La2SnPbO2 (P4mm); TM; unit-cell volume 139.8 Å³; number of formula units Z 1
Ag3Bi2Se6Sn (C2/m, monoclinic); r2SCAN meta-GGA; unit-cell volume (24 atoms) 582.2 Å³
BrClN2Ti2 (Pmm2, orthorhombic); r2SCAN+rVV10; unit cell volume 104.5 Å³; number of formula units Z 1; volume per atom 17.41 Å³
MoSi4Ti2V (Pmm2, orthorhombic); PET-OMat-S (machine-learned potential); volume of the unit cell 116.2 Å³; number of formula units Z 1; volume per atom 14.53 Å³
CCsO3 (R-3c, rhombohedral); r2SCAN+D3(BJ); unit cell volume (hexagonal axes, Z = 6) 690.1 Å³
GeO4Si (C222_1, orthorhombic); DFT (PBE); unit-cell volume (24 atoms) 367.2 Å³
N2OTaY (Ima2, orthorhombic); MACE-MPA-0 (machine-learned potential); unit cell volume (20 atoms) 254.5 Å³; volume per atom 12.72 Å³
Pb18Ti5TeO36 (Cm); r2SCAN+rVV10; unit-cell volume 1859 Å³; number of formula units Z 2
CsRb3Se2 (P-4m2); vdW-DF; volume of the unit cell 287.4 Å³; number of formula units Z 1
As2La6P3Te (C2/m, monoclinic); r2SCAN+rVV10; unit-cell volume 699.8 Å³; number of atoms in the cell 24
rock-salt stannous telluride; rSCAN; unit cell volume 258.5 Å³; number of formula units Z 4
Li2O6SbTa (P4/m, tetragonal); SevenNet-l3i5 (machine-learned potential); unit-cell volume (Z = 1) 115.4 Å³; volume per atom 11.54 Å³
Pt7Se8 (P-3m1, trigonal); rev-vdW-DF2; unit cell volume (15 atoms) 299.7 Å³
Mg3PbSeTe3 (Pmm2, orthorhombic); DFT (PBEsol); volume of the conventional unit cell (Z = 1) 276.1 Å³; volume per atom 34.51 Å³
AsCu3O2Se2 (C2, monoclinic); DFT (PBEsol); conventional cell volume 246.5 Å³; number of atoms in the cell 16
Cl8Fe3 (P-3, trigonal); r2SCAN+U+rVV10; volume of the conventional unit cell 291.8 Å³; number of formula units Z 1